[r2SCAN] tetragonal Pd₇SnAs₂ (space group I4/mmm): orbital-resolved DOS at E_F for Pd 4d (eV⁻¹ per Pd atom) = 0.42, orbital-resolved DOS at E_F for Sn 5s (eV⁻¹ per Sn atom) = 0.076, orbital-resolved DOS at E_F for Sn 5p (eV⁻¹ per Sn atom) = 0.46, orbital-resolved DOS at E_F for As 4s (eV⁻¹ per As atom) = 0.054, orbital-resolved DOS at E_F for As 4p (eV⁻¹ per As atom) = 0.60
[r2SCAN] ThMgIr4 (space group F-43m): orbital-resolved DOS at E_F for Th 6d (eV⁻¹ per Th atom) = 0.41, orbital-resolved DOS at E_F for Th 5f (eV⁻¹ per Th atom) = 0.13, orbital-resolved DOS at E_F for Ir 5d (eV⁻¹ per Ir atom) = 0.70
[r2SCAN] Y3MgRhPt2Zn2 (space group Amm2): orbital-resolved DOS at E_F for Y 4d (eV⁻¹ per Y atom) = 0.73, orbital-resolved DOS at E_F for Rh 4d (eV⁻¹ per Rh atom) = 0.35, orbital-resolved DOS at E_F for Pt 5d (eV⁻¹ per Pt atom) = 0.12, orbital-resolved DOS at E_F for Zn 3d (eV⁻¹ per Zn atom) = 0.006
[r2SCAN] tetragonal BaNiAuGa₂ (space group P4/nmm): orbital-resolved DOS at E_F for Ba 5d (eV⁻¹ per Ba atom) = 0.41, orbital-resolved DOS at E_F for Ni 3d (eV⁻¹ per Ni atom) = 0.57, orbital-resolved DOS at E_F for Au 5d (eV⁻¹ per Au atom) = 0.12, orbital-resolved DOS at E_F for Ga 4s (eV⁻¹ per Ga atom) = 0.063, orbital-resolved DOS at E_F for Ga 4p (eV⁻¹ per Ga atom) = 0.58
[r2SCAN] hexagonal MnFe₆Ga (space group P6̄m2): orbital-resolved DOS at E_F for Mn 3d (eV⁻¹ per Mn atom) = 0.27, orbital-resolved DOS at E_F for Fe 3d (eV⁻¹ per Fe atom) = 0.68, orbital-resolved DOS at E_F for Ga 4s (eV⁻¹ per Ga atom) = 0.017, orbital-resolved DOS at E_F for Ga 4p (eV⁻¹ per Ga atom) = 0.32
[r2SCAN+rVV10] monoclinic La₆Sb₃P₂Te (space group C2/m): orbital-resolved DOS at E_F for Te 5p (eV⁻¹ per Te atom) = 0.042
[r2SCAN] La3Rh7Sn2 (space group R-3m): orbital-resolved DOS at E_F for La 5d (eV⁻¹ per La atom) = 0.70, orbital-resolved DOS at E_F for La 4f (eV⁻¹ per La atom) = 0.098, orbital-resolved DOS at E_F for Rh 4d (eV⁻¹ per Rh atom) = 0.98, orbital-resolved DOS at E_F for Sn 5s (eV⁻¹ per Sn atom) = 0.049, orbital-resolved DOS at E_F for Sn 5p (eV⁻¹ per Sn atom) = 0.60
[r2SCAN+rVV10] monoclinic Ba₂InSbAs (space group P2₁/m): orbital-resolved DOS at E_F for Ba 5d (eV⁻¹ per Ba atom) = 0.35, orbital-resolved DOS at E_F for In 5s (eV⁻¹ per In atom) = 0.20, orbital-resolved DOS at E_F for In 5p (eV⁻¹ per In atom) = 0.56, orbital-resolved DOS at E_F for Sb 5s (eV⁻¹ per Sb atom) = 0.014, orbital-resolved DOS at E_F for Sb 5p (eV⁻¹ per Sb atom) = 0.62, orbital-resolved DOS at E_F for As 4s (eV⁻¹ per As atom) = 0.006
[r2SCAN] Sc4Zn3Ge (space group R-3m): orbital-resolved DOS at E_F for Sc 3d (eV⁻¹ per Sc atom) = 1.20, orbital-resolved DOS at E_F for Zn 3d (eV⁻¹ per Zn atom) = 0.020, orbital-resolved DOS at E_F for Ge 4s (eV⁻¹ per Ge atom) = 0.022, orbital-resolved DOS at E_F for Ge 4p (eV⁻¹ per Ge atom) = 0.055
[r2SCAN] tetragonal Hf₄CuGa (space group P4/mcc): orbital-resolved DOS at E_F for Hf 5d (eV⁻¹ per Hf atom) = 1.26, orbital-resolved DOS at E_F for Cu 3d (eV⁻¹ per Cu atom) = 0.13, orbital-resolved DOS at E_F for Ga 4s (eV⁻¹ per Ga atom) = 0.051, orbital-resolved DOS at E_F for Ga 4p (eV⁻¹ per Ga atom) = 0.34
[r2SCAN] hexagonal YMgAl (space group P6₃/mmc): orbital-resolved DOS at E_F for Y 4d (eV⁻¹ per Y atom) = 0.45, orbital-resolved DOS at E_F for Al 3p (eV⁻¹ per Al atom) = 0.24
[r2SCAN] orthorhombic CrCoNi₆ (space group Amm2): orbital-resolved DOS at E_F for Cr 3d (eV⁻¹ per Cr atom) = 0.89, orbital-resolved DOS at E_F for Co 3d (eV⁻¹ per Co atom) = 0.99, orbital-resolved DOS at E_F for Ni 3d (eV⁻¹ per Ni atom) = 0.93